DFT results

At the r²SCAN level, the Hf-Cu-In compound HfCu8In3 (R3m) shows an ε2^inter(0.5 eV) of 70, an ε2^inter(0.75 eV) of 58, an ε2^inter(1 eV) of 73, an ε2^inter(1.25 eV) of 72, an ε2^inter(1.5 eV) of 49 and an ε2^inter(2 eV) of 25.